Simulation summary

When Nb2Ga2Cu3CaO12 [Pn-3, #201] is calculated with r2SCAN+U, the field gradient Vzz (Ca) is 0.00 ×10²¹ V/m², the field gradient Vzz (Cu) is -11.1 ×10²¹ V/m², the field gradient's asymmetry (Cu) is 0.17, the quadrupole coupling size (Cu) is 59.0 MHz, the highest NQR line (Cu) is 29.6 MHz and the field gradient Vzz (Ga) is -0.49 ×10²¹ V/m².
When CuPO4 [P21/c] is calculated with r2SCAN, the field gradient Vzz (P) is -0.65 ×10²¹ V/m² and the field gradient's asymmetry (P) is 0.41.
When La5P4Te [Immm] is calculated with r2SCAN+rVV10, the field gradient Vzz (Te) is -6.57 ×10²¹ V/m² and the field gradient's asymmetry (Te) is 0.03.
When Sc2TlKS4 [P-6m2, #187] is calculated with r2SCAN, the field gradient Vzz (Sc) is 0.47 ×10²¹ V/m², the field gradient's asymmetry (Sc) is 0.00, the quadrupole coupling size (Sc) is 2.48 MHz and the highest NQR line (Sc) is 0.532 MHz.
We ran r2SCAN on Zn4Au3PdBa2 [P-4m2, #115] and found that its field gradient Vzz (Ba) is -1.88 ×10²¹ V/m², its field gradient's asymmetry (Ba) is 0.27, its quadrupole coupling size (Ba) is 10.7 MHz, its highest NQR line (Ba) is 5.42 MHz, its field gradient Vzz (Pd) is 7.38 ×10²¹ V/m² and its field gradient's asymmetry (Pd) is 0.00.
When Cu3Mg3Y [P63/m, #176] is calculated with r2SCAN, the field gradient Vzz (Cu) is 5.46 ×10²¹ V/m², the field gradient's asymmetry (Cu) is 0.76, the quadrupole coupling size (Cu) is 29.0 MHz and the highest NQR line (Cu) is 15.9 MHz.
When RaHI [P4/nmm, #129] is calculated with r2SCAN+rVV10, the field gradient Vzz (I) is 0.88 ×10²¹ V/m², the field gradient's asymmetry (I) is 0.00, the quadrupole coupling size (I) is 14.6 MHz and the highest NQR line (I) is 4.38 MHz.
We ran r2SCAN on InYNa2O4 [P2/m, #10] and found that its field gradient Vzz (Y) is 6.76 ×10²¹ V/m², its field gradient's asymmetry (Y) is 0.06, its field gradient Vzz (In) is 4.28 ×10²¹ V/m², its field gradient's asymmetry (In) is 0.28, its quadrupole coupling size (In) is 79.9 MHz and its highest NQR line (In) is 13.2 MHz.
We ran r2SCAN on Hf3Rh4 [R-3] and found that its field gradient Vzz (Hf) is -9.12 ×10²¹ V/m², its field gradient's asymmetry (Hf) is 0.53, its quadrupole coupling size (Hf) is 743 MHz and its highest NQR line (Hf) is 155 MHz.
When C3H10I3NO3Pb [C2, #5] is calculated with r2SCAN+rVV10, the field gradient Vzz (N) is 2.12 ×10²¹ V/m², the field gradient's asymmetry (N) is 0.60, the quadrupole coupling size (N) is 1.05 MHz, the highest NQR line (N) is 0.940 MHz, the field gradient Vzz (Pb) is 5.14 ×10²¹ V/m² and the field gradient's asymmetry (Pb) is 0.11.
We ran r2SCAN on Ni5Si2 [C2/c, #15] and found that its field gradient Vzz (Si) is -2.23 ×10²¹ V/m² and its field gradient's asymmetry (Si) is 0.33.
When NiTi6P2 [P-62m, #189] is calculated with r2SCAN, the field gradient Vzz (Ni) is 7.56 ×10²¹ V/m², the field gradient's asymmetry (Ni) is 0.00, the quadrupole coupling size (Ni) is 29.6 MHz, the highest NQR line (Ni) is 14.8 MHz, the field gradient Vzz (P) is 0.74 ×10²¹ V/m² and the field gradient's asymmetry (P) is 0.00.
We ran r2SCAN+U on Fe2BaO4 [P6322, #182] and found that its field gradient Vzz (Ba) is -16.9 ×10²¹ V/m², its field gradient's asymmetry (Ba) is 0.00, its quadrupole coupling size (Ba) is 96.6 MHz, its highest NQR line (Ba) is 48.3 MHz, its field gradient Vzz (Fe) is 2.73 ×10²¹ V/m² and its field gradient's asymmetry (Fe) is 0.00.
When MoAg2RbBr8 [P-1, #2] is calculated with r2SCAN+U+rVV10, the field gradient Vzz (Rb) is 3.41 ×10²¹ V/m², the field gradient's asymmetry (Rb) is 0.96, the quadrupole coupling size (Rb) is 11.0 MHz, the highest NQR line (Rb) is 6.29 MHz, the field gradient Vzz (Ag) is 5.72 ×10²¹ V/m² and the field gradient's asymmetry (Ag) is 0.33.
When CuYCaS3 [Pnma, #62] is calculated with r2SCAN, the field gradient Vzz (Cu) is 0.57 ×10²¹ V/m², the field gradient's asymmetry (Cu) is 0.14, the quadrupole coupling size (Cu) is 3.02 MHz and the highest NQR line (Cu) is 1.52 MHz.
When PdRhCr4 [F-43m, #216] is calculated with r2SCAN, the field gradient Vzz (Cr) is -1.45 ×10²¹ V/m², the field gradient's asymmetry (Cr) is 0.46, the quadrupole coupling size (Cr) is 5.25 MHz, the highest NQR line (Cr) is 2.72 MHz, the field gradient Vzz (Rh) is -2.62 ×10²¹ V/m² and the field gradient's asymmetry (Rh) is 0.94.
We ran r2SCAN on AgFeLa2N [P4/mmm, #123] and found that its field gradient Vzz (La) is -21.5 ×10²¹ V/m², its field gradient's asymmetry (La) is 0.20, its quadrupole coupling size (La) is 107 MHz, its highest NQR line (La) is 22.8 MHz, its field gradient Vzz (Fe) is -6.94 ×10²¹ V/m² and its field gradient's asymmetry (Fe) is 0.00.
We ran r2SCAN+U on Fe3O8 [R-3m, #166] and found that its field gradient Vzz (Fe) is -9.57 ×10²¹ V/m² and its field gradient's asymmetry (Fe) is 0.57.
We ran r2SCAN on Cu3NiLa3 [C2/m, #12] and found that its field gradient Vzz (Ni) is -5.61 ×10²¹ V/m², its field gradient's asymmetry (Ni) is 0.89, its quadrupole coupling size (Ni) is 22.0 MHz and its highest NQR line (Ni) is 12.3 MHz.
We ran r2SCAN on Sc3ZrCu2 [P4mm] and found that its field gradient Vzz (Zr) is 0.35 ×10²¹ V/m², its field gradient's asymmetry (Zr) is 0.00, its quadrupole coupling size (Zr) is 1.51 MHz and its highest NQR line (Zr) is 0.452 MHz.
When LiAc4CuO8 [Cmmm] is calculated with r2SCAN, the field gradient Vzz (Li) is 0.36 ×10²¹ V/m², the field gradient's asymmetry (Li) is 0.01, the quadrupole coupling size (Li) is 0.346 MHz, the highest NQR line (Li) is 0.173 MHz, the field gradient Vzz (Cu) is -10.6 ×10²¹ V/m² and the field gradient's asymmetry (Cu) is 0.00.
When C18H21O6P [P1] is calculated with r2SCAN+rVV10, the field gradient Vzz (P) is -4.53 ×10²¹ V/m² and the field gradient's asymmetry (P) is 0.62.
When C10H21ClCuN3Si [P-1] is calculated with r2SCAN+rVV10, the field gradient Vzz (Cl) is 10.7 ×10²¹ V/m², the field gradient's asymmetry (Cl) is 0.07, the quadrupole coupling size (Cl) is 21.2 MHz and the highest NQR line (Cl) is 10.6 MHz.
When Sc8MgC4 [C2/m] is calculated with r2SCAN, the field gradient Vzz (Mg) is 0.89 ×10²¹ V/m², the field gradient's asymmetry (Mg) is 0.62, the quadrupole coupling size (Mg) is 4.29 MHz and the highest NQR line (Mg) is 1.21 MHz.
We ran r2SCAN on Sn6PdSr2 [Amm2, #38] and found that its field gradient Vzz (Pd) is -4.83 ×10²¹ V/m², its field gradient's asymmetry (Pd) is 0.27, its quadrupole coupling size (Pd) is 77.0 MHz and its highest NQR line (Pd) is 22.8 MHz.
When RuCaSi [P4/nmm, #129] is calculated with r2SCAN, the field gradient Vzz (Ca) is -1.41 ×10²¹ V/m², the field gradient's asymmetry (Ca) is 0.00, the quadrupole coupling size (Ca) is 1.39 MHz, the highest NQR line (Ca) is 0.299 MHz, the field gradient Vzz (Ru) is 9.90 ×10²¹ V/m² and the field gradient's asymmetry (Ru) is 0.00.
When HfMnCuSe4 [Imma, #74] is calculated with r2SCAN, the field gradient Vzz (Cu) is -1.52 ×10²¹ V/m², the field gradient's asymmetry (Cu) is 0.90, the quadrupole coupling size (Cu) is 8.07 MHz, the highest NQR line (Cu) is 4.54 MHz, the field gradient Vzz (Mn) is 1.33 ×10²¹ V/m² and the field gradient's asymmetry (Mn) is 0.06.
We ran r2SCAN+rVV10 on U2MgRb2S6 [C2/m, #12] and found that its field gradient Vzz (Rb) is -6.20 ×10²¹ V/m², its field gradient's asymmetry (Rb) is 0.09, its quadrupole coupling size (Rb) is 20.0 MHz, its highest NQR line (Rb) is 10.0 MHz, its field gradient Vzz (Mg) is -0.46 ×10²¹ V/m² and its field gradient's asymmetry (Mg) is 0.48.
We ran r2SCAN on BiAu8Ca3 [P3m1, #156] and found that its field gradient Vzz (Bi) is 23.7 ×10²¹ V/m², its field gradient's asymmetry (Bi) is 0.00, its quadrupole coupling size (Bi) is 241 MHz and its highest NQR line (Bi) is 40.2 MHz.
We ran r2SCAN on ordered Sn0.5Ge0.25Si0.25 [I-42d, #122] and found that its field gradient Vzz (Sn) is 2.41 ×10²¹ V/m², its field gradient's asymmetry (Sn) is 0.98, its field gradient Vzz (Ge) is 0.081 ×10²¹ V/m², its field gradient's asymmetry (Ge) is 0.00, its quadrupole coupling size (Ge) is 0.385 MHz and its highest NQR line (Ge) is 0.064 MHz.
We ran r2SCAN on Pd6AuSb2 [C2/m] and found that its field gradient Vzz (Sb) is 9.22 ×10²¹ V/m², its field gradient's asymmetry (Sb) is 0.15, its quadrupole coupling size (Sb) is 121 MHz and its highest NQR line (Sb) is 36.1 MHz.
When Sc3GaAl [Cmcm] is calculated with r2SCAN, the field gradient Vzz (Ga) is -1.52 ×10²¹ V/m², the field gradient's asymmetry (Ga) is 0.13, the quadrupole coupling size (Ga) is 6.27 MHz, the highest NQR line (Ga) is 3.14 MHz, the field gradient Vzz (Al) is -0.48 ×10²¹ V/m² and the field gradient's asymmetry (Al) is 0.09.